compound; symmetry; system; theory; remark; result; lab value
MoReS3Se; Pmm2; substitutional Bi impurity at the Re site (BiRe) (next to 4 S and 2 Se), 1/4 substitution; vdW-DF3-opt1; doubtful: it includes the strain energy of another functional's geometry; substitution energy E_sub 3.01 eV; -
RbTlCaBr4; I4mm; -; r2SCAN+rVV10; -; "Ca-site Vzz -0.189 ×10²¹ V/m²; electric field gradient asymmetry η at the calcium nucleus 0.00; magnitude of the Ca quadrupole coupling constant 0.186 MHz; highest pure quadrupole resonance frequency of calcium 0.040 MHz"; -
Pb3ZnS3Te; Pm; -; DFT (LDA); -; average volume per atom 29.8 Å³ per atom; -
AgCu2SnTe4; I-42m; -; r2SCAN+rVV10; -; density of states at the Fermi level with spin-orbit coupling 0.46 per eV per atom; -
TiAl3-type TaPd3; -; -; DFT-r2SCAN; -; net spin moment 0.00 μB per atom; -
calcium silicofluoride; R-3; -; DFT-PBEsol; -; average volume per atom 14.0 Å³ per atom; -
potassium lithium tungstate; I-4; -; vdW-DF3-opt2; -; theoretical lowest direct band-gap energy E_dir 5.107 eV; -
Zn0.375Cd0.625S–Hg0.1875Zn0.8125S0.5625Se0.4375 heterointerface (substrate: GaAs(001)); -; -; HSE06 + SOC; -; "CBO (Hg0.1875Zn0.8125S0.5625Se0.4375 − Zn0.375Cd0.625S) 0.0983 eV; VBO (Zn0.375Cd0.625S − Hg0.1875Zn0.8125S0.5625Se0.4375) -0.487 eV; theoretical Eg(Zn0.375Cd0.625S) 2.43 eV; theoretical Eg(Hg0.1875Zn0.8125S0.5625Se0.4375) 2.04 eV"; -
hexagonal MoSe2 (0001) with a cubic SrCl2 (111) overlayer; -; -; r2SCAN+rVV10 with HSE06 band edges; -; "VBO (SrCl2 − MoSe2) -2.57 eV; CBO (SrCl2 − MoSe2) 2.68 eV"; -
CoRhAsO6; P-31c; -; r2SCAN+U; -; "As–O nearest-neighbor distance 1.84 angstrom; Rh–O nearest-neighbor distance 1.95 angstrom; Co–O nearest-neighbor distance 2.09 angstrom"; -
strontium indium oxide; Pnma; substitutional Co impurity at the In site (CoIn), 4c (0.08, 0.25, 0.89); r2SCAN with HSE06 band edges; further charges may be stable; "number of unpaired electrons (q = +2) 2; number of unpaired electrons (q = +1) 1; number of unpaired electrons (q = -1) 3"; -
Rh2O3(II)-type Fe2O3; Pbcn; -; r2SCAN+U; -; "mean Fe on-site force constant 229 N/m; mean O on-site force constant 197 N/m"; -
HfTiGe2C4; P3m1; -; DFT-r2SCAN; -; low-frequency dielectric constant 16.8; -
Cu2InAlS4; I-4; -; DFT-r2SCAN; signs depend on the cell's orientation; "ionic Pockels coefficient r51 -0.08 pm/V; ionic Pockels coefficient r13 -0.15 pm/V; ionic Pockels coefficient r41 1.22 pm/V; ionic Pockels coefficient r63 1.16 pm/V"; -
Sr2Pd3Si5; Ibam; -; DFT-r2SCAN; metallic, and in good metals electrons carry most of the heat; "bulk-to-shear modulus ratio 2.04; longitudinal sound velocity 5.42 km/s; S-wave velocity VS 2.95 km/s; Debye velocity 3.29 km/s; TD 372 K; minimum phonon thermal conductivity 0.91 W/(m K)"; -
CoAuS2; R-3m; at T = 300 K; DFT-r2SCAN; -; "κL along a 36 W/(m K); lattice thermal conductivity along [010] 36 W/(m K); c-axis phonon thermal conductivity kph 30 W/(m K)"; -
GdHAt2; P6_3/mmc; -; r2SCAN+rVV10; -; absolute local spin moment on Gd including SOC 6.88 Bohr magnetons; -
LaV2O6(IO3); Pbcm; Si on V's site, site 4c at 0.47 0.25 0; r2SCAN with HSE06 band edges; further charges may be stable; "number of unpaired electrons (q = 0) 1; number of unpaired electrons (q = -1) 0.00"; -
Ba5P4; Cmce; neutral missing P atom (VP), 8f position, fractional coordinates 0, 0.1, 0.6, phosphorus-rich environment; r2SCAN+rVV10; -; ΔEf 2.36 eV; -
TiMoGaC; P6_3mc; -; DFT-r2SCAN; -; "elastic modulus c11 337 GPa; elastic modulus c12 85.1 GPa; elastic modulus c13 123 GPa; elastic modulus c33 308 GPa; elastic modulus c44 137 GPa"; -
K2MgMo2O8·2H2O; P-1; -; DFT-r2SCAN; -; maximum polar LO phonon wavenumber 3481 cm⁻¹; -
Sc5As4S; Immm; -; DFT-r2SCAN; -; intrinsic resistivity at 300 K 18.0 μΩ·cm; -
C24H20N4O4; P-1; -; r2SCAN+rVV10; -; "band-gap shift per unit pressure -117 meV/GPa; theoretical band gap volume deformation potential 1.63 eV; theoretical volume deformation potential of the minimum direct band gap 1.51 eV; bulk modulus (K) 13.9 GPa"; -
glaserite-type K3ErV2O8; P-3m1; -; DFT-r2SCAN; -; "pressure coefficient dω/dp of the highest optical phonon 5.5 cm-1/GPa; γi of the highest-frequency mode 0.29; minimum mode Grüneisen parameter γ_min (ω ≥ 50 cm-1) -0.7; modulus of volume elasticity 50 GPa"; -
cubic BaO (100) on a tetragonal Sr4As2O (001) substrate; -; -; r2SCAN+rVV10; -; "work of separation per unit area 0.604 J m⁻²; minimum distance across the interface d_min 2.45 angstrom; interface dipole potential step ΔV -1.71 eV"; -
Ca2GeSiN4; I-4; substitutional Sb impurity at the Ge site (SbGe); r2SCAN with HSE06 band edges; further charges may be stable; "zero-phonon line for hole capture in charge state -1 2.88 eV; Franck-Condon shift dFC for capture of a hole by a center of charge -1 0.90 eV; mean energy of the phonons coupled to hole capture by a centre of charge -1 59 meV; lower bound on the Huang–Rhys factor S for hole capture in charge state -1 15.4; classical hole capture barrier from the configuration coordinate diagram (initial charge -1) 1.08 eV; vertical emission energy for radiative hole capture by the -1 state 1.98 eV"; -
NiPd2Zn; P4/mmm; double counting: fixed, bands: r2scan, kelvin: 600; r2SCAN+DMFT at 600 K with a fixed double counting, paramagnetic; -; "theoretical paramagnetic-phase band gap from dynamical mean-field theory 0.0 eV; largest long-lived local moment along one axis in paramagnetic DMFT 0.55 Bohr magnetons; largest single-axis instantaneous local moment from dynamical mean-field theory 1.00 Bohr magnetons"; -
alpha-MnC2O4·2H2O; -; -; r2SCAN+U+rVV10; -; "m* of holes at 3° from the a-axis 11 m_e; b-axis hole effective mass 22 m_e; m* of holes at 3° from the normal to (001) 34 m_e"; -
Rb4US5; I4; -; r2SCAN+rVV10; -; "Rb-site Vzz 3.68 ×10²¹ V/m²; electric field gradient asymmetry η at the rubidium nucleus 0.78; magnitude of the Rb quadrupole coupling constant 11.9 MHz; highest pure quadrupole resonance frequency of rubidium 6.52 MHz; U-site Vzz 58.3 ×10²¹ V/m²; electric field gradient asymmetry η at the uranium nucleus 0.00"; -
lithium orthoantimonate; C2/m; -; DFT-PBEsol; -; "crystallographic density Dx 4.540 g/cc; mean nearest-neighbor separation 1.995 angstrom; lattice parameter a 9.901 angstrom; lattice constant b 3.049 angstrom; unit-cell parameter c 5.140 angstrom; β (conventional cell) 103.1 degrees"; -
BeAs2; C2/c; at 16 GPa; revTPSS; doubtful: the gap is so narrow that the bands may be inverted; hole effective mass mh* harmonically averaged over directions 0.159 m_e; -
defect chalcopyrite zinc selenogallate; -; -; DFT-r2SCAN; -; "energy above the ground-state hull 0.0 meV per atom; cohesive energy per atom 3.24 eV per atom; crystallographic density Dx 5.10 g/cc"; density = 5.21 g/cm³ (defect chalcopyrite, structure assignment uncertain)